DFT results

Task: estimate the DD-RSH-CAM result for the point defect V_F in cubic Y3KF10 in Fm-3m (Wyckoff position 48h (0, 0.17, 0.17)) (remark: further charges may be stable).
Answer: (+1/0) level relative to the valence band maximum 10.30 eV, (+1/0) level's depth below the conduction band minimum 2.56 eV, (0/-1) level relative to the valence band maximum 11.04 eV and (0/-1) level's depth below the conduction band minimum 1.82 eV

Task: estimate the r2SCAN with HSE06 band edges result for the point defect S_F in hexagonal YF3 in P6_3/m (remark: further charges may be stable).
Answer: (0/-1) level relative to the valence band maximum 5.21 eV and (0/-1) level's depth below the conduction band minimum 5.22 eV